formula & symmetry & system & functional & remark & result \\
\hline
Zr$_2$Co$_3$Ir & No. 166 & - & r2SCAN & - & density of states at the Fermi energy including spin-orbit interaction 0.76 per eV per atom; E$_{coh}$ with spin-orbit coupling 5.67 eV per atom \\
Zr$_3$Ir$_2$Cu & No. 65 & - & SevenNet-l3i5 (machine-learned potential) & doubtful: it relaxed to a cell whose proportions differ from the given one's by over 8% & ΔH$_f$ -0.6 eV per atom \\
SrPtCu$_2$ & No. 160 & - & r2SCAN & - & intensity reflection coefficient at 450 nm 46 %; intensity reflection coefficient at 550 nm 48 %; intensity reflection coefficient at 633 nm 46 %; intensity reflection coefficient at 650 nm 47 % \\
Co$_2$FeGa & No. 123 & - & r2SCAN & - & intensity reflection coefficient at 450 nm 64 %; intensity reflection coefficient at 550 nm 57 %; intensity reflection coefficient at 633 nm 56 %; intensity reflection coefficient at 650 nm 56 % \\
weberite-type La$_3$NbO$_7$ & No. 62 & - & r2SCAN & - & calculated smallest direct gap 3.460 eV \\
BiSbTeSe2 & R3m & - & r2SCAN+rVV10 shifted to the HSE06 gap & - & calculated absorption edge offset above E$_g$ 0.19 eV; direct optical absorption onset E$_{onset}$ at 10 μm⁻¹ 1.37 eV; coefficient of direct absorption for 589 nm light 58 per μm; ideal solar conversion efficiency of a 0.5 micron thick PV cell without phonon-assisted absorption 21.6 % \\
LiYbW$_2$O$_8$ & No. 13 & - & r2SCAN+D4 & in its own antiferromagnetic order & total magnetic moment per atom 0.0 μB per atom \\
Ba5YC6 & C2/m & +1.5% uniaxial strain along [010], other dimensions held & PBEsol & - & mean distance to the closest neighbouring atom 2.591 angstrom; shortest C–X distance (X in the first shell) 2.356 angstrom; distance from C to its farthest first-shell neighbor 2.455 angstrom \\
LiTiPt2 & Fm-3m & - & r2SCAN with the RPA's correction & - & average E$_f$ of a set of vacancies after RPA correction 1.25 eV \\
Zr3Pd4In2 & P-3m1 & at 9 GPa & HISS & - & DOS near E$_F$ (about ±0.2 eV) 0.334 states/eV per atom \\
TaIrNiZn & I-4m2 & - & r2SCAN & doubtful & intrinsic resistivity at 300 K 40 micro-ohm cm \\
Si$_3$Ge(112) [diamond structure (110)]/CuAlS$_2$(110) interface & - & - & r2SCAN+rVV10 & - & interface separation work (W$_{sep}$) 1.89 J m⁻²; smallest atom-to-atom distance between the two slabs 2.24 angstrom \\
MnPd7Te2 & I4/mmm & - & r2SCAN & - & CIELAB lightness L* 82; CIE 1976 a* coordinate -1; b* value 5; CIELAB chroma 5 \\
PdPtF$_6$ & No. 14 & - & r2SCAN & - & root-mean-square displacement of Pd along one axis at 0 K 0.037 angstrom; root-mean-square displacement of Pt along one axis at 0 K 0.030 angstrom; root-mean-square displacement of F along one axis at 0 K 0.064 angstrom \\
TaWZr$_2$C$_4$ & No. 166 & fixed VWZr$_2$C$_4$ cell & LDA & - & DOS near E$_F$ (about ±0.2 eV) 0.292 states/eV per atom \\
Na2Zn2AsP & P-4m2 & - & PBEsol & - & calculated smallest direct gap 0.235 eV \\
SrHg$_2$F$_8$ & No. 97 & - & r2SCAN & - & total magnetic moment per atom 0.0 μB per atom \\
K$_2$ZrSnTe$_4$ & No. 10 & - & r2SCAN+rVV10 & - & reflectance dip wavelength 520 nm; minimum reflectance of the dip 25 % \\
BiFe2SnO6 & P1 & - & r2SCAN+U & - & first-order pressure coefficient of the electronic gap -20.8 meV/GPa; calculated band-gap deformation potential dE_g/d ln V 3.03 eV; calculated logarithmic volume derivative of the minimum direct bandgap 0.68 eV; fractional change in magnetic moment per fractional change in volume 0.13; bulk modulus 146 GPa \\
SrGeP2 & C2/c & - & r2SCAN & - & ΔH$_f$ -0.7 eV per atom \\
Ge$_2$Si$_3$C$_3$ & No. 6 & - & PBEsol & - & lowest zone-centre optic mode frequency (negative when imaginary) 112.0 cm^-1 \\
Pt$_2$Si$_3$(0001)/ZrSiO$_4$(100) interface & - & - & r2SCAN+rVV10 & this method failed a lab check: work of separation & interface separation energy 1.23 J m⁻² \\
interface between Ir(111) and wurtzite-structured ZnO(10$\bar{1}$0) & - & - & r2SCAN+rVV10 & this method failed a lab check: a work of adhesion's change between two substrates & work of interfacial separation per unit area 1.70 J m⁻²; work of adhesion (limited to the metal's work of cohesion) 1.70 J m⁻²; equilibrium contact angle 115 deg \\
K$_2$MgH$_4$ & No. 139 & native K interstitial (K$_{\mathrm{i}}$) & r2SCAN with HSE06 band edges & - & number of unpaired electrons in the +1 charge state 0.00; number of unpaired electrons in the 0 charge state 1 \\
Fe$_3$Ni$_4$ & No. 71 & - & r2SCAN & - & atomic volume 11 Å³ per atom \\
K$_3$Bi$_2$NpTe$_6$ & No. 12 & - & r2SCAN+rVV10 & - & cohesive energy of the solid 3.28 eV per atom; volumetric mass density 5.82 g/cc; DFT+SOC formation energy -0.897 eV per atom \\
C$_{24}$H$_{20}$Mn$_3$N$_{10}$O$_{10}$ & No. 2 & - & r2SCAN+rVV10 & - & second-order elastic constant C$_{44}$ 8.0 GPa; second-order elastic constant C$_{55}$ 10.2 GPa; second-order elastic constant C$_{66}$ 7.2 GPa; second-order elastic constant C$_{14}$ -0.6 GPa; second-order elastic constant C$_{15}$ -1.0 GPa; second-order elastic constant C$_{16}$ 2.1 GPa \\
TaTe$_4$ & No. 124 & - & r2SCAN+rVV10 & - & plasma frequency 2.43 eV; r.m.s. Fermi speed 4.83 ×10⁵ m/s; bulk resistivity × electron mean free path 41.7 ×10⁻¹⁶ Ω m²; lowest Drude plasma frequency 2.01 eV; ħω_p (max) 3.09 eV; product of resistivity and electron mean free path along the most favourable axis 22.9 ×10⁻¹⁶ Ω m² \\
Os7Ir3B10 & P-6m2 & no spin & r2SCAN & - & atomic volume 10 Å³ per atom \\
Ta$_2$Co$_2$RuIrZn$_2$ & No. 115 & - & r2SCAN & - & plasma frequency 3.54 eV; r.m.s. Fermi speed 4.90 ×10⁵ m/s; bulk resistivity × electron mean free path 20.1 ×10⁻¹⁶ Ω m²; lowest Drude plasma frequency 3.23 eV; ħω_p (max) 3.69 eV; product of resistivity and electron mean free path along the most favourable axis 18.9 ×10⁻¹⁶ Ω m² \\
TbMg(110)/TiNb$_3$O$_6$(10$\bar{1}$1) interface & - & - & r2SCAN+rVV10 & this method failed a lab check: work of separation & interface separation energy 2.20 J m⁻² \\
interface between CoZn$_{13}$ and SiGe(100) & - & - & r2SCAN with HSE06 band edges & this method failed its lab check & n-type SBH 0.72 eV; p-type SBH 0.31 eV \\